At the PBEsol level, Ta substituting for Ca in Sr2CaAu2 (space group P4/mbm) (1 in 6) shows an electronic DOS in a window of about ±0.4 eV centered on the Fermi energy of 0.658 states/eV per atom.